In₂Ga₂PSb₃ in P3m1 was studied in PET-OMAD-S (machine-learned potential), where its volume of the conventional unit cell equals 234.3 Å³, its number of formula units Z equals 1 and its volume per atom equals 29.28 Å³.
Within PBEsol, Ca2Sb2O7 in P21 is found to have a unit cell volume of 565.0 Å³ and a number of formula units Z of 4.